When CoTi$_{2}$ [I4/mmm] is calculated with PET-OMat-S (machine-learned potential), the conventional cell volume (6 atoms) is 85.71 Å³.
We ran DFT-r2SCAN on K2WO4 [C2/m] and found that its conventional cell volume is 514.1 Å³ and its number of formula units Z is 4.
We ran vdW-DF2 on lithium arsenide [P6$_{3}$/mmc] and found that its conventional cell volume is 136.7 Å³ and its number of atoms in the cell is 8.
When Tl$_{2}$NaKSi$_{2}$ [P4mm] is calculated with PET-OMat-S (machine-learned potential), the conventional cell volume is 175.2 Å³, the number of formula units Z is 1 and the volume per atom is 29.20 Å³.
We ran DFT-PBE on NdCoPb4 [Cmcm] and found that its conventional cell volume is 640.6 Å³, its number of atoms in the cell is 24 and its volume per atom is 26.69 Å³.
When C$_{14}$H$_{12}$Cl$_{2}$Te$_{2}$ [C2/c] is calculated with r²SCAN+rVV10, the conventional cell volume (120 atoms) is 1457 Å³ and the volume per atom is 12.14 Å³.
We ran r²SCAN+D3(BJ)-ATM on Ag$_{3}$ScCa$_{2}$ [P4/mmm] and found that its conventional cell volume is 136.0 Å³ and its number of formula units Z is 1.
We ran revPBE on Hf$_{3}$SiO$_{8}$ [P-43m] and found that its conventional cell volume is 129.2 Å³, its number of formula units Z is 1 and its volume per atom is 10.77 Å³.
We ran DFT-PBEsol on AlCu$_{3}$Ru [I4mm] and found that its conventional cell volume is 122.5 Å³ and its number of formula units Z is 2.
We ran DFT-PBEsol on chalcopyrite silver gallium telluride and found that its conventional cell volume is 477.3 Å³ and its number of formula units Z is 4.
When Zn$_{2}$CoFe$_{5}$ [Pbam] is calculated with DFT-PBEsol, the conventional cell volume (Z = 2) is 183.8 Å³.
When YLaSbN$_{2}$ [I4mm] is calculated with MACE-MPA-0 (machine-learned potential) (remark: doubtful: it relaxed to a cell whose proportions differ from the given one's by over 8%), the conventional cell volume (10 atoms) is 228.6 Å³.
We ran DFT-HSE06 on ordered HgSe$_{0.6}$Te$_{0.4}$ [R3m] and found that its conventional cell volume (hexagonal axes, 30 atoms) is 953.6 Å³.
When beta-dimolybdenum nitride is calculated with DFT-r2SCAN, the conventional cell volume is 143.5 Å³, the number of formula units Z is 4 and the volume per atom is 11.96 Å³.
When GeSSe [P3m1] is calculated with PBE+D3(BJ), the conventional cell volume is 124.6 Å³ and the number of atoms in the cell is 6.
We ran SevenNet-l3i5 (machine-learned potential) on In$_{2}$CuAgNi$_{2}$ [P3m1] and found that its conventional cell volume is 93.71 Å³, its number of atoms in the cell is 6 and its volume per atom is 15.62 Å³.
When CaGeF$_{6}$ [Pna2$_{1}$] is calculated with DFT-r2SCAN, the conventional cell volume (Z = 8) is 897.3 Å³ and the volume per atom is 14.02 Å³.
We ran MACE-MPA-0 (machine-learned potential) on W2Co2BP [Pmn21] and found that its conventional cell volume is 132.7 Å³ and its number of atoms in the cell is 12.
When CuCd24Zn7O32 [Cm] is calculated with DFT-r2SCAN, the conventional cell volume is 1919 Å³ and the number of atoms in the cell is 128.
We ran DFT-r2SCAN on Ga$_{2}$ZnY$_{3}$ [P-3m1] and found that its conventional cell volume is 271.3 Å³ and its number of formula units Z is 2.
When lead hafnate [I4/m] is calculated with DFT-r2SCAN, the conventional cell volume (Z = 8) is 673.9 Å³.
When Zn$_{4}$CaSe$_{5}$ [I-4m2] is calculated with DFT-PBEsol, the conventional cell volume is 487.7 Å³ and the number of atoms in the cell is 20.
When Co2Pd2Pt [I4mm] is calculated with EAM (force field), the conventional cell volume is 133.0 Å³ and the number of atoms in the cell is 10.
We ran r²SCAN+U on VSrO$_{3}$ [P4/mbm] and found that its conventional cell volume (10 atoms) is 115.0 Å³.
We ran DFT-r2SCAN on Sc2MgNi3 [P4/mmm] and found that its conventional cell volume is 90.18 Å³ and its number of formula units Z is 1.
We ran MACE-MPA-0+D3(BJ) (machine-learned potential) on Lu$_{2}$SeO$_{5}$ [Aem2] and found that its conventional cell volume (Z = 8) is 860.8 Å³.
We ran DFT-PBEsol on zinc germanium phosphide [Pmn2$_{1}$] and found that its conventional cell volume is 159.4 Å³ and its number of atoms in the cell is 8.
When NiTeO$_{4}$ [P-42$_{1}$m] is calculated with r²SCAN+U, the conventional cell volume is 131.3 Å³ and the number of atoms in the cell is 12.
When ordered FeSe$_{0.75}$Te$_{0.25}$ [Pmm2] is calculated with SevenNet-l3i5 (machine-learned potential), the conventional cell volume (8 atoms) is 130.1 Å³ and the volume per atom is 16.27 Å³.
We ran DFT-r2SCAN on Ni5IrPt6 [Immm] and found that its conventional cell volume (Z = 2) is 322.1 Å³ and its volume per atom is 13.42 Å³.
We ran r²SCAN+D4 on ThNbSe2Br6 [C2/m] and found that its conventional cell volume is 1178 Å³ and its number of formula units Z is 4.
We ran DFT-PBE on ordered W$_{0.8}$Mo$_{0.2}$ [R-3m] and found that its conventional cell volume (hexagonal axes) is 240.1 Å³ and its number of atoms in the cell is 15.